r²SCAN predicts that NbVAs in Pnma, orthorhombic has an energy above the ground-state hull of 0.0 meV atom⁻¹, an E_coh of 5.30 eV per atom, a DOS at the Fermi level of 0.64 per eV per atom, a band value of the electronic specific heat coefficient of 4.53 mJ/(mol K²) and a crystallographic density D_x of 7.98 g/cm3.
r²SCAN gives dihafnium silicide (Hf2Si) in I4/mcm, tetragonal a vibrational entropy S_vib at T = 50 K of 8.1 J/(mol K), a vibrational entropy S_vib at T = 100 K of 30.0 J/(mol K), a vibrational entropy S_vib at T = 200 K of 67.5 J/(mol K), a vibrational entropy S_vib at T = 298 K of 93.9 J/(mol K), a vibrational entropy S_vib at T = 600 K of 143.7 J/(mol K) and a vibrational entropy S_vib at T = 1000 K of 181.5 J/(mol K).
PBEsol+DMFT predicts that TiIn₃C₃ in P6₃/mmc, hexagonal (constrained to the ScIn₃C₃ lattice) has an electronic specific-heat coefficient γ of 18.585 mJ/(mol K²).
PBEsol+DMFT predicts that CrCo₃ in I4/mmm, tetragonal (under biaxial strain of +1% in the (001) plane) has an electronic specific-heat coefficient γ of 28.596 mJ/(mol K²).
r²SCAN gives Tm2O2S in P-3m1 a heat capacity at constant volume (50 K) of 20.5 J/(mol K), a heat capacity at constant volume (100 K) of 51.0 J/(mol K), a heat capacity at constant volume (200 K) of 88.0 J/(mol K), a heat capacity at constant volume (298 K) of 104.5 J/(mol K), a heat capacity at constant volume (600 K) of 119.0 J/(mol K) and a heat capacity at constant volume (1000 K) of 122.5 J/(mol K).
r²SCAN predicts that Pd₇Cu₄Ag in C2/m, monoclinic has an energy above the ground-state hull of 32 meV atom⁻¹, an E_coh of 3.99 eV per atom, a DOS at the Fermi level of 0.71 per eV per atom, a band value of the electronic specific heat coefficient of 20.2 mJ/(mol K²) and a crystallographic density D_x of 10.89 g/cm3.
r²SCAN predicts that La₃RuGa₂ in Pnma, orthorhombic has an energy above the ground-state hull of 56 meV atom⁻¹, an E_coh of 4.50 eV per atom, a DOS at the Fermi level of 0.99 per eV per atom, a band value of the electronic specific heat coefficient of 14.04 mJ/(mol K²) and a crystallographic density D_x of 6.76 g/cm3.
r²SCAN predicts that Mg₂In₃Sn₂ in P-1, triclinic has an energy above the ground-state hull of 100 meV atom⁻¹, an E_coh of 2.46 eV per atom, a DOS at the Fermi level of 0.42 per eV per atom, a band value of the electronic specific heat coefficient of 6.93 mJ/(mol K²), a crystallographic density D_x of 6.03 g/cm3 and a formation energy per atom including spin-orbit coupling of -0.011 eV per atom.